formula	functional	barrier height for holes going from MgAl$_{2}$O$_{4}$ to InGaP$_{2}$ [eV]	barrier height for electrons going from InGaP$_{2}$ to MgAl$_{2}$O$_{4}$ [eV]
cubic MgAl$_{2}$O$_{4}$ (110)/tetragonal InGaP$_{2}$ (112) [zincblende (110)] heterojunction	r²SCAN+rVV10 with HSE06 band edges	-3.47	2.02